Calculations on a H_i center in BeMoN2 (P6_3mc) with r2SCAN meta-GGA yield a change in cell volume induced by one extra hydrogen atom of 3.1 Å^3 and a difference in total cell magnetic moment (with minus without one interstitial H atom) of 0.00 Bohr magnetons.